Calculations on TiOF in #123 with r2SCAN+D4 (remark: the magnetic order is undecided) yield a net moment per formula unit of 0.00 μB. With r²SCAN, we obtain for Ti3V3C in #227 a net magnetic moment of 0.67 μB per formula unit.